Computed values

trigonal Sn₂Ge₅Si (space group P3m1) | r2SCAN | lowest ω_opt(Γ) (< 0 if imaginary): 44.04 cm^-1
CaSn2Te3 (space group P-3m1) | r2SCAN+rVV10 | G-modulus: 27.6 GPa | Young's modulus (Y): 68.6 GPa | Poisson ratio (ν): 0.24 | mass density: 5.67 g/cm³ | bulk modulus (K): 44.5 GPa | universal anisotropy index A^U: 1.9
Zn2GeSiN4 (space group P21), Eu on Zn's site, site 2a at 0.08 0 0.37 | r2SCAN with HSE06 band edges | number of unpaired spins in charge state +1: 6 | number of unpaired spins in charge state 0: 7
trigonal Y₂HoN₃ (space group P3̄m1) | HSE06 (remark: 4f levels left out) | calculated bandgap energy: 1.03 eV
Y2TeO6 (space group P212121) | r2SCAN | heat of formation: -2.79 eV/atom
triclinic C₂₂H₃₂S₄ (space group P1̄) | r2SCAN+rVV10 | G-modulus: 5.1 GPa | Young's modulus (Y): 13.5 GPa | Poisson ratio (ν): 0.32 | mass density: 1.39 g/cm³ | bulk modulus (K): 11.4 GPa | universal anisotropy index A^U: 6.2
orthorhombic SnGaIrCa (space group Cmc2₁), P = 1.5 GPa | SevenNet-0 (machine-learned potential) | volume per atom: 20.6 Å³ per atom
monoclinic HoTbTl₂S₄ (space group P2/m) | HSE06 (remark: 4f levels left out) | calculated bandgap energy: 2.01 eV